First-principles data

PbB2SiO6 (R-3) by HSE06 hybrid DFT -> volume of the unit cell (hexagonal axes) 312.7 Å³, number of atoms in the cell 30